{"compound": "Hf-Rh-In compound Hf6RhIn2", "space_group": "P-62m", "method": "r2SCAN", "unit cell volume [Å³]": 190.1, "number of atoms in the cell": 9}
{"compound": "rubidium copper bromide (RbCuBr3)", "space_group": "Pm-3m", "method": "r2SCAN+rVV10", "unit cell volume (5 atoms) [Å³]": 132.8}
{"compound": "Hg3AsPCl2", "space_group": "P1", "method": "r2SCAN+D3(BJ)", "conventional cell volume (Z = 1) [Å³]": 193.5}
{"compound": "copper gallium scandium oxide (Cu2GaScO4)", "space_group": "P-3m1", "method": "PBEsol", "unit cell volume [Å³]": 94.33, "number of formula units Z": 1}